Computed values

## PbTe in Pm-3m
r²SCAN+rVV10 results
plasma frequency ωp: 4.43 eV
rms band velocity at the Fermi level: 6.20 ×10⁵ m/s
resistivity–mean free path product (ρλ): 17.3 ×10⁻¹⁶ Ω m²